{"formula": "CdZnSe2", "sg": "P3m1", "xc": "SevenNet-0 (machine-learned potential)", "volume of the conventional unit cell [Å³]": 427.5, "number of formula units Z": 4, "volume per atom [Å³]": 26.72}
{"formula": "tetragonal AgAuSn₂", "sg": "P4/mmm", "xc": "HSEsol", "unit-cell volume [Å³]": 83.96, "number of formula units Z": 1}
{"formula": "rhombohedral Sc₆Ni₁₅Si₇", "sg": "R3m", "xc": "DFT (r2SCAN)", "volume of the unit cell (hexagonal axes, Z = 3) [Å³]": 1089}
{"formula": "La3YPtCu3", "sg": "Pmm2", "xc": "vdW-DF2", "unit cell volume (8 atoms) [Å³]": 207.8}
{"formula": "trigonal Na₂TeF₆", "sg": "P-31m", "xc": "DFT-PBEsol", "unit cell volume (9 atoms) [Å³]": 132.2}
{"formula": "hexagonal Mn₃Co₃AsP₂", "sg": "P-62m", "xc": "DFT-PBE", "unit-cell volume [Å³]": 106.8, "number of atoms in the cell": 9}
{"formula": "tetragonal ReGaSi", "sg": "P4/nmm", "xc": "DFT-PBEsol", "cell volume [Å³]": 81.17, "number of atoms in the cell": 6, "volume per atom [Å³]": 13.53}
{"formula": "tetragonal Ba₂Ga₃Al₄Ge", "sg": "P-4m2", "xc": "hybrid DFT (HSE06)", "unit cell volume [Å³]": 227.8, "number of formula units Z": 1, "volume per atom [Å³]": 22.78}
{"formula": "Ca2BiInS5", "sg": "Cmc21", "xc": "DFT (r2SCAN)", "cell volume (36 atoms) [Å³]": 850.7}
{"formula": "monoclinic SrCaSi₂N₂", "sg": "P2₁/m", "xc": "PET-OMat-S (machine-learned potential)", "volume of the conventional unit cell [Å³]": 205.7, "number of formula units Z": 2}
{"formula": "orthorhombic GeHf₃O₈", "sg": "Pmmm", "xc": "MACE-MPA-0 (machine-learned potential)", "conventional cell volume [Å³]": 144.7, "number of formula units Z": 1}
{"formula": "trigonal BaCaSi₄", "sg": "P-3m1", "xc": "DFT-PBE", "unit cell volume [Å³]": 140.3, "number of formula units Z": 1, "volume per atom [Å³]": 23.39}
{"formula": "trigonal LaY₂", "sg": "P-3m1", "xc": "DFT (r2SCAN)", "cell volume [Å³]": 104.8, "number of atoms in the cell": 3}
{"formula": "C15 ZrFe₂", "xc": "PET-OMat-S (machine-learned potential)", "cell volume V [Å³]": 347.5, "number of formula units Z": 8}
{"formula": "tetragonal TaCo₃Al₂", "sg": "P4/mmm", "xc": "MACE-MPA-0 (machine-learned potential)", "conventional cell volume (6 atoms) [Å³]": 75.18}
{"formula": "tetragonal HgZnTe₂", "sg": "P-4m2", "xc": "DFT-PBE", "unit cell volume [Å³]": 132.1, "number of formula units Z": 1}
{"formula": "trigonal Mg₂Sn₄Se₅Te", "sg": "P3m1", "xc": "DFT-PBEsol", "volume of the unit cell [Å³]": 304.8, "number of formula units Z": 1, "volume per atom [Å³]": 25.40}
{"formula": "rhombohedral Ge (germanium)", "sg": "R-3m", "xc": "vdW-DF", "volume of the conventional unit cell (hexagonal axes) [Å³]": 67.29, "number of atoms in the cell": 3}
{"formula": "GaAs3", "sg": "R3m", "xc": "r2SCAN+rVV10", "cell volume V (hexagonal axes) [Å³]": 281.6, "number of atoms in the cell": 12, "volume per atom [Å³]": 23.47}
{"formula": "monoclinic ordered Sc₄GeNSe₁.₅S₀.₅", "sg": "C2/m", "xc": "BEEF-vdW", "unit cell volume (32 atoms) [Å³]": 585.7}
{"formula": "Mo3Ag", "sg": "P2/m", "xc": "EAM (force field)", "cell volume V [Å³]": 130.6, "number of atoms in the cell": 8, "volume per atom [Å³]": 16.33}
{"formula": "rhombohedral MgHg₃S₂Te₂", "sg": "R3m", "xc": "HISS", "cell volume (hexagonal axes) [Å³]": 708.1, "number of formula units Z": 3}
{"formula": "orthorhombic NbZrTi₂As₂", "sg": "Cmcm", "xc": "PET-MAD-S 1.6 (machine-learned potential)", "conventional cell volume (Z = 4) [Å³]": 408.4}
{"formula": "rhombohedral VMo₂C₂", "sg": "R-3m", "xc": "DFT (r2SCAN)", "cell volume V (hexagonal axes, Z = 3) [Å³]": 165.4}